DFT results

Compound	Space group	Theory	Result
NaOs₃O₉	P4/mmm	r2SCAN	cell volume V (Z = 1) 160.2 Å³; volume per atom 12.32 Å³
Li2In	Cmcm	r2SCAN	cell volume V (12 atoms) 222.8 Å³
La₄Pt₄MgCd	C2/m	r2SCAN+SOC	cell volume V 478.5 Å³; number of formula units Z 2
Os₂Be	I4/mcm	PBE	cell volume V 144.2 Å³; number of formula units Z 4; volume per atom 12.02 Å³